Computed values

Within DD-PBE0, AlIn2Sc2N5 (R-3m, No. 166) is found to have a calculated smallest direct gap of 2.861 eV. SnAg2BeS4 (I-42m, No. 121) was studied in PBEsol, where its calculated smallest direct gap equals 0.271 eV.